Computed values

At the DFT (r2SCAN) level, MnNiSi [Pnma] shows a net moment per formula unit of 3.05 μB.
According to DFT (r2SCAN), LiMoO2(PO4) [Fddd] has a magnetic moment of 0.00 μB per formula unit.
At the BEEF-vdW level, TaVAu6 [Cmmm] (remark: another spin order may be lower) shows a total magnetic moment of 2.27 μB/formula unit.
At the DFT (r2SCAN) level, SnS2 [I-4] shows a magnetic moment of 0.00 μB per formula unit.
At the DFT (r2SCAN) level, hexagonal HfB2 shows a total magnetic moment of 0.00 μB/formula unit.
At the r2SCAN+rVV10 level, Rb3GdF6 [P-3m1] (remark: the magnetic order is undecided) shows a magnetic moment per formula unit of 7.0 μB.
According to r2SCAN+U+rVV10, MnH2Cl4 [C2/m] has a magnetic moment per formula unit of 0.00 μB.
At the r2SCAN+rVV10 level, Li2CuVS4 [I-4] shows a net magnetic moment of 0.00 μB/formula unit.
According to hybrid DFT (HSE06), Ga2VO4 [P4122] has a magnetic moment per formula unit of 0.00 μB.
According to DFT (PBEsol), BeZrF6 [Pnma] has a total magnetic moment of 0.00 μB per formula unit.
According to r2SCAN+rVV10, MnSeTe [P3m1] has a net magnetic moment per formula unit of 3.07 μB.
At the DFT (PBE) level, MnVO4 [Pmn21] (remark: another spin order may be lower) shows a magnetic moment of 4.00 μB/formula unit.